DFT results

## lithium-doped ZnTe with a dopant concentration of 10^17.27 cm⁻³, grown at 770 °C and anion share 1
VASP (PBEsol with hybrid band edges) results
log10 of the p-type carrier density in 1/cm³: 17.36
log10 of the compensating charge density in cm⁻³: 15.47
log10 dopant solubility [cm^-3]: 20.61
dopant supersaturation: -0.714 eV

## beryllium-doped GaSb with a dopant concentration of 10^16.5 cm⁻³, grown at 700 °C and anion share 0.5
VASP (PBEsol) results
log10 of the p-type carrier density in 1/cm³: 19.55
log10 dopant solubility [cm^-3]: 20.40
dopant supersaturation: -0.996 eV

## 4H polytype of SiC containing 10^18.1 Al dopant atoms/cm³ after 1600 °C growth in a 10^−4 bar hydrogen ambient with anion share 1 followed by annealing at 1600 °C
Our DFT code (r²SCAN) results
remark: hydrogen from H2 or its compound with the anion, whichever gives it the lower chemical potential
log10 of the p-type carrier density in 1/cm³: 17.52
log10 dopant solubility [cm^-3]: 20.07
dopant supersaturation: -1.32 eV

## SnS grown in a hydrogen ambient (10^−2.5 bar, 700 °C, anion share 1) with Tl at a doping level of 10^19.6 cm⁻³ and given a post-growth anneal at 275 °C
VASP (PBEsol with hybrid band edges) results
remark: hydrogen from H2 or its compound with the anion, whichever gives it the lower chemical potential
log10 of the p-type carrier density in 1/cm³: 19.95
log10 of the compensating charge density in cm⁻³: 15.02